DFT results

Crystal  Symmetry  Case  Method  Remark  Result
TiSnGeO6  P-31c  at 300 K  r²SCAN  -  lattice thermal conductivity (a) 15 W/(m K); lattice thermal conductivity (b) 15 W/(m K); lattice thermal conductivity (c) 17 W/(m K)
Ca₃Fe₂N₄  Imm2  T = 300 K  r²SCAN  -  lattice thermal conductivity (a) 3.6 W/(m K); lattice thermal conductivity (b) 4.9 W/(m K); lattice thermal conductivity (c) 2.3 W/(m K)
V₂MoF₈  C2/m  T = 300 K  r2SCAN+U  -  lattice thermal conductivity (a) 5.3 W/(m K); lattice thermal conductivity (b) 6.9 W/(m K); lattice thermal conductivity (c) 4.8 W/(m K)
CaAl₂As₂O₇  R32  T = 600 K  r²SCAN  -  lattice thermal conductivity (a) 3.1 W/(m K); lattice thermal conductivity (b) 3.1 W/(m K); lattice thermal conductivity (c) 2.5 W/(m K)
Cd₂OS  Cm  T = 300 K  r²SCAN  -  lattice thermal conductivity (a) 3.6 W/(m K); lattice thermal conductivity (b) 4.9 W/(m K); lattice thermal conductivity (c) 3.8 W/(m K)
KCoUSe₃  Cmcm  T = 300 K  r2SCAN+rVV10  -  lattice thermal conductivity (a) 3.2 W/(m K); lattice thermal conductivity (b) 0.69 W/(m K); lattice thermal conductivity (c) 2.6 W/(m K)
Th3N4  R-3m  at 300 K  r²SCAN  -  lattice thermal conductivity (a) 5.9 W/(m K); lattice thermal conductivity (b) 5.9 W/(m K); lattice thermal conductivity (c) 4.5 W/(m K)
BiCo₂BP₂O₁₀  P2₁/m  T = 600 K  r2SCAN+U  -  lattice thermal conductivity (a) 1.9 W/(m K); lattice thermal conductivity (b) 2.0 W/(m K); lattice thermal conductivity (c) 2.0 W/(m K)
BaLa2In2O7  P42/mnm  at 300 K  r²SCAN  -  lattice thermal conductivity 2.3 W/(m K); isotopically pure lattice thermal conductivity 2.3 W/(m K); lattice thermal conductivity in 100 nm grains 1.9 W/(m K); lattice thermal diffusivity 0.99 mm²/s; isochoric heat capacity 2.31 MJ/(m³ K); heat capacity weighted anharmonic linewidth percent of frequency 4.4
Ca₂SnI₆  P-31m  T = 300 K  r2SCAN+rVV10  -  lattice thermal conductivity (a) 1.2 W/(m K); lattice thermal conductivity (b) 1.2 W/(m K); lattice thermal conductivity (c) 0.43 W/(m K)
ordered CdTe₀.₅Se₀.₅  P3m1  T = 300 K  r2SCAN+rVV10  -  lattice thermal conductivity (a) 3.5 W/(m K); lattice thermal conductivity (b) 3.5 W/(m K); lattice thermal conductivity (c) 3.2 W/(m K)
La2MgRuO6  R-3  at 300 K  r²SCAN  -  lattice thermal conductivity (a) 2.6 W/(m K); lattice thermal conductivity (b) 2.6 W/(m K); lattice thermal conductivity (c) 3.0 W/(m K)
Y₂Bi₄S₉  P-3c1  T = 300 K  r2SCAN+rVV10  -  lattice thermal conductivity 1.6 W/(m K); isotopically pure lattice thermal conductivity 1.6 W/(m K); lattice thermal conductivity in 100 nm grains 1.1 W/(m K); lattice thermal diffusivity 1.1 mm²/s; isochoric heat capacity 1.47 MJ/(m³ K); heat capacity weighted anharmonic linewidth percent of frequency 4.0
Tb2OS2  P21/c  at 600 K  r²SCAN  -  lattice thermal conductivity (a) 1.8 W/(m K); lattice thermal conductivity (b) 2.2 W/(m K); lattice thermal conductivity (c) 1.9 W/(m K)
CuGaTeSe  Cc  T = 300 K  r2SCAN+rVV10  -  lattice thermal conductivity 8.8 W/(m K); isotopically pure lattice thermal conductivity 9.0 W/(m K); lattice thermal conductivity in 100 nm grains 4.0 W/(m K); lattice thermal diffusivity 5.4 mm²/s; isochoric heat capacity 1.64 MJ/(m³ K); heat capacity weighted anharmonic linewidth percent of frequency 1.4
Na6CdO4  P42/nmc  at 300 K  r²SCAN  -  lattice thermal conductivity 3.4 W/(m K); isotopically pure lattice thermal conductivity 3.5 W/(m K); lattice thermal conductivity in 100 nm grains 2.4 W/(m K); lattice thermal diffusivity 1.4 mm²/s; isochoric heat capacity 2.53 MJ/(m³ K); heat capacity weighted anharmonic linewidth percent of frequency 4.0
Ho₃ScO₆  R-3  T = 300 K  r²SCAN  -  lattice thermal conductivity 12 W/(m K); isotopically pure lattice thermal conductivity 12 W/(m K); lattice thermal conductivity in 100 nm grains 5.6 W/(m K); lattice thermal diffusivity 5.2 mm²/s; isochoric heat capacity 2.39 MJ/(m³ K); heat capacity weighted anharmonic linewidth percent of frequency 1.5
VO₂ (vanadium dioxide)  Pbca  T = 600 K  r2SCAN+U  These force constants put the top of the spectrum at 813 cm⁻¹, where frozen waves give 856, so the fit is doubtful  lattice thermal conductivity (a) 6.3 W/(m K); lattice thermal conductivity (b) 5.8 W/(m K); lattice thermal conductivity (c) 6.7 W/(m K)
6H-BaTcO3  P63/mmc  at 600 K  r²SCAN  -  lattice thermal conductivity 2.8 W/(m K); isotopically pure lattice thermal conductivity 2.8 W/(m K); lattice thermal conductivity in 100 nm grains 2.3 W/(m K); lattice thermal diffusivity 0.97 mm²/s; isochoric heat capacity 2.88 MJ/(m³ K); heat capacity weighted anharmonic linewidth percent of frequency 3.3
Mg2GeO4  Pnma  at 300 K  r²SCAN  -  lattice thermal conductivity (a) 5.3 W/(m K); lattice thermal conductivity (b) 9.0 W/(m K); lattice thermal conductivity (c) 9.9 W/(m K)
matlockite-type BaBrF  P4/nmm  at 600 K  r2SCAN+rVV10  -  lattice thermal conductivity (a) 1.6 W/(m K); lattice thermal conductivity (b) 1.6 W/(m K); lattice thermal conductivity (c) 1.1 W/(m K)
molysite (ferric chloride)  -  T = 300 K  r2SCAN+U+rVV10  -  lattice thermal conductivity 3.4 W/(m K); isotopically pure lattice thermal conductivity 3.4 W/(m K); lattice thermal conductivity in 100 nm grains 2.5 W/(m K); lattice thermal diffusivity 2.0 mm²/s; isochoric heat capacity 1.66 MJ/(m³ K); heat capacity weighted anharmonic linewidth percent of frequency 2.9
CdP₂ (cadmium diphosphide)  I4₁22  T = 600 K  r²SCAN  -  lattice thermal conductivity (a) 2.0 W/(m K); lattice thermal conductivity (b) 2.0 W/(m K); lattice thermal conductivity (c) 3.3 W/(m K)
Hf₅Si₄  P4₁2₁2  T = 600 K  r²SCAN  metallic, and in good metals electrons carry most of the heat; the lattice part leaves out scattering by electrons, so may be too high  lattice thermal conductivity (a) 4.6 W/(m K); lattice thermal conductivity (b) 4.6 W/(m K); lattice thermal conductivity (c) 3.6 W/(m K)
PrBS₃  Pna2₁  T = 600 K  r²SCAN  -  lattice thermal conductivity 0.84 W/(m K); isotopically pure lattice thermal conductivity 0.85 W/(m K); lattice thermal conductivity in 100 nm grains 0.73 W/(m K); lattice thermal diffusivity 0.45 mm²/s; isochoric heat capacity 1.87 MJ/(m³ K); heat capacity weighted anharmonic linewidth percent of frequency 5.5
SrCuScSe₃  Cmcm  T = 300 K  r²SCAN  -  lattice thermal conductivity 2.1 W/(m K); isotopically pure lattice thermal conductivity 2.1 W/(m K); lattice thermal conductivity in 100 nm grains 1.6 W/(m K); lattice thermal diffusivity 1.2 mm²/s; isochoric heat capacity 1.75 MJ/(m³ K); heat capacity weighted anharmonic linewidth percent of frequency 2.8
ordered CuAlTe₁.₅S₀.₅  C2  T = 300 K  r2SCAN+rVV10  -  lattice thermal conductivity 7.8 W/(m K); isotopically pure lattice thermal conductivity 7.9 W/(m K); lattice thermal conductivity in 100 nm grains 3.2 W/(m K); lattice thermal diffusivity 5.0 mm²/s; isochoric heat capacity 1.56 MJ/(m³ K); heat capacity weighted anharmonic linewidth percent of frequency 1.7
CrTaO₄ (chromium tantalate)  I4₁md  T = 600 K  r2SCAN+U  -  lattice thermal conductivity (a) 6.7 W/(m K); lattice thermal conductivity (b) 6.7 W/(m K); lattice thermal conductivity (c) 7.8 W/(m K)
Ca₃TeO₆ (calcium orthotellurate)  R-3  T = 300 K  r²SCAN  -  lattice thermal conductivity 8.9 W/(m K); isotopically pure lattice thermal conductivity 9.0 W/(m K); lattice thermal conductivity in 100 nm grains 5.2 W/(m K); lattice thermal diffusivity 3.9 mm²/s; isochoric heat capacity 2.27 MJ/(m³ K); heat capacity weighted anharmonic linewidth percent of frequency 1.4
RbNaO  P4/nmm  T = 300 K  r²SCAN  -  lattice thermal conductivity (a) 2.4 W/(m K); lattice thermal conductivity (b) 2.4 W/(m K); lattice thermal conductivity (c) 1.1 W/(m K)
Cd₃Se₂S  Cc  T = 300 K  r2SCAN+rVV10  -  lattice thermal conductivity 5.1 W/(m K); isotopically pure lattice thermal conductivity 5.2 W/(m K); lattice thermal conductivity in 100 nm grains 2.3 W/(m K); lattice thermal diffusivity 3.5 mm²/s; isochoric heat capacity 1.45 MJ/(m³ K); heat capacity weighted anharmonic linewidth percent of frequency 2.3
B19 MoRh  -  T = 300 K  r²SCAN  metallic, and in good metals electrons carry most of the heat; the lattice part leaves out scattering by electrons, so may be too high  lattice thermal conductivity (a) 22 W/(m K); lattice thermal conductivity (b) 32 W/(m K); lattice thermal conductivity (c) 14 W/(m K)